First-principles data

| compound | symmetry | theory | result |
|---|---|---|---|
| Ga2Al2PBi3 | Amm2 | r²SCAN | unit cell volume 462.2 Å³; number of formula units Z 2 |
| Cd3Pd | I4/mmm | GGA-PBEsol | unit-cell volume 144.1 Å³; number of formula units Z 2 |